First-principles data

Q: What does AM05 give for 3R-CuRhO$_{2}$?
A: The conduction-band effective mass is 0.53 m0.

Q: What does r²SCAN give for Li1 O4 Re1 (P2/c)?
A: The conduction-band effective mass is 1.88 m0.

Q: What does GGA-PBEsol give for HfSiC2 (P3m1) (-1.6% biaxial strain in the (0001) plane) (remark: doubtful)?
A: The conduction-band effective mass is 0.37 m0.

Task: estimate the r2SCAN+rVV10 result for Ga1 In1 S3 (R3m).
Answer: conduction-band effective mass 0.20 m0

Experiment gives Cu2O (Pn-3m) an electron mass of 0.99 m_e.
Q: What does RPBE give for Cu2O (Pn-3m)?
A: The conduction-band effective mass is 0.94 m0.

Q: What does GGA-PBE give for zinc-blende SiGe (F-43m) (-1% biaxial strain in the (001) plane)?
A: The conduction-band effective mass is 0.27 m0.

In the lab, unstrained Te1 Zn1 (cubic (Td), F-43m) shows an electron mass of 0.12 m_e (single crystal).
Q: What does LDA give for Te1 Zn1 (-2.4% biaxial strain in the (001) plane)?
A: The conduction-band effective mass is 0.08 m0.

Q: What does GGA-PBEsol give for Al3PAs2 (I-4m2) (remark: doubtful)?
A: The conduction-band effective mass is 0.32 m0.